Computed values

| compound | space group | theory | result |
|---|---|---|---|
| Y3B | I4/mmm | DFT-r2SCAN | unit-cell volume 217.0 Å³; number of atoms in the cell 8 |
| Hf2PtNiSn2 | R3m | DFT-PBEsol | conventional cell volume (hexagonal axes, 18 atoms) 353.6 Å³ |
| Pd2Au5Al | Pbam | DFT-r2SCAN | volume of the conventional unit cell (Z = 2) 263.4 Å³; volume per atom 16.46 Å³ |
| GaAl4P3As2 | R3m | DFT-PBEsol | volume of the unit cell (hexagonal axes) 640.3 Å³; number of formula units Z 3 |
| Pd3Pt9Al4 | Amm2 | PET-OMat-S (machine-learned potential) | unit cell volume (Z = 2) 480.2 Å³ |
| ZrGe3Se3S2 | P3m1 | r2SCAN+rVV10 | volume of the conventional unit cell 213.9 Å³; number of formula units Z 1; volume per atom 23.77 Å³ |
| HgCdSSe | P6_3mc | AM05 | unit cell volume 217.1 Å³; number of formula units Z 2 |
| CaPr7Nb8O32 | C2 | DFT-r2SCAN | volume of the conventional unit cell 1304 Å³; number of formula units Z 2 |